Computed values

r2SCAN+rVV10 shifted to the HSE06 gap gives CsNaMg2As2 (P4mm) a long-wavelength refractive index of 2.60, an optical permittivity ε_opt of 6.75, a RI at 589 nm of 3.04, a zero-frequency electronic birefringence Δn(0) of 0.009, a birefringence Δn at 589 nm of 0.291 and a threshold energy for direct absorption of 1 per micrometer of 1.55 eV.
r2SCAN shifted to the HSE06 gap gives Eu2Be2SiO7 (P-421m) a long-wavelength refractive index of 1.85, an optical permittivity ε_opt of 3.43, a RI at 589 nm of 1.90, a zero-frequency electronic birefringence Δn(0) of 0.095, a birefringence Δn at 589 nm of 0.127 and an Abbe no. of 18.
r2SCAN shifted to the HSE06 gap predicts that Rb3ScCr2S6 (C2/m) has a long-wavelength refractive index of 2.38, an optical permittivity ε_opt of 5.66, a RI at 589 nm of 2.56, a zero-frequency electronic birefringence Δn(0) of 0.187, a birefringence Δn at 589 nm of 0.276 and an Abbe no. of 8.0.
r2SCAN+U shifted to the HSE06 gap gives BaLuCo4O7 (Pna21) a long-wavelength refractive index of 2.11, an optical permittivity ε_opt of 4.44, a RI at 589 nm of 2.26, a zero-frequency electronic birefringence Δn(0) of 0.041, a birefringence Δn at 589 nm of 0.162 and a threshold energy for direct absorption of 1 per micrometer of 1.97 eV.